DFT results

CuAu3Al2 (Pmc21)
functional: r2SCAN
magnetic moment: 0.00 μB per formula unit

wurtsalt ZnZrN₂
functional: r2SCAN+rVV10
magnetic moment: 0.00 μB per formula unit

Hf₂S (No. 194)
functional: r2SCAN
magnetic moment: 0.00 μB per formula unit

CuSb₃ (No. 166)
functional: r2SCAN+rVV10
magnetic moment: 0.00 μB per formula unit

SnS (No. 129)
functional: r2SCAN+rVV10
magnetic moment: 0.00 μB per formula unit

HfMoSi (Pnma)
functional: r2SCAN
magnetic moment: 0.00 μB per formula unit

Zn₂NBr (No. 33)
functional: r2SCAN
magnetic moment: 0.00 μB per formula unit

MnAs₂O₆ (No. 162)
functional: r2SCAN+SOC
remark: other calculations of this phase find no net moment
magnetic moment: 5.00 μB per formula unit